DFT results

Task: estimate the N12 result for In4As2NP (Cm).
Answer: volume of the conventional unit cell 379.0 Å³ and number of formula units Z 2

Q: What does r2SCAN meta-GGA give for CaNiSi3 (I4mm, No. 107)?
A: The unit cell volume (10 atoms) is 159.3 Å³.

Task: estimate the r2SCAN+rVV10 result for ScNiSn (F-43m, No. 216).
Answer: conventional cell volume (12 atoms) 228.3 Å³ and volume per atom 19.02 Å³

Q: What does r2SCAN+rVV10 give for MgZnSn2Sb4 (I-42m, No. 121)?
A: The unit-cell volume is 522.6 Å³ and the number of atoms in the cell is 16.

Task: estimate the r2SCAN meta-GGA result for Ru2ZrSi (Fm-3m, No. 225).
Answer: unit cell volume (16 atoms) 235.7 Å³

Task: estimate the HSE06 hybrid DFT result for Ra2AuInO4 (P4/mmm, No. 123).
Answer: unit cell volume (Z = 1) 152.3 Å³

Q: What does r2SCAN meta-GGA give for Sr4PdIr2O9 (P1, No. 1)?
A: The unit cell volume is 665.8 Å³, the number of formula units Z is 3 and the volume per atom is 13.87 Å³.

Task: estimate the r2SCAN meta-GGA result for Mn3Ga (I4/mmm, No. 139).
Answer: unit cell volume (Z = 2) 115.2 Å³ and volume per atom 14.40 Å³

Task: estimate the MS-PBEl result for Ta2NbGe2 (P4/mbm, No. 127).
Answer: unit cell volume 164.5 Å³ and number of formula units Z 2

Q: What does r2SCAN+U give for AgCoO3 (P-1, No. 2)?
A: The cell volume is 105.5 Å³ and the number of formula units Z is 2.

Task: estimate the DFT (PBEsol) result for CaAuMg3 (I4mm, No. 107).
Answer: cell volume V (10 atoms) 243.6 Å³

Q: What does MACE-MPA-0 (machine-learned potential) give for Ga5P4Sb (Cm)?
A: The cell volume is 449.1 Å³, the number of atoms in the cell is 20 and the volume per atom is 22.45 Å³.

Task: estimate the SCAN0 result for Sr2TeSe (P4/mmm, No. 123).
Answer: unit cell volume 122.1 Å³, number of formula units Z 1 and volume per atom 30.52 Å³

Task: estimate the rVV10 result for Zr3S2Se2Te2 (C2, No. 5).
Answer: volume of the conventional unit cell 496.9 Å³, number of formula units Z 2 and volume per atom 27.61 Å³

Q: What does HSE06+D3(BJ) give for C10H8N2S (P-1, No. 2)?
A: The unit cell volume (Z = 2) is 428.5 Å³.

Task: estimate the r2SCAN+rVV10 result for BaGeO2(SO4) (P-1, No. 2).
Answer: unit cell volume (72 atoms) 1038 Å³ and volume per atom 14.41 Å³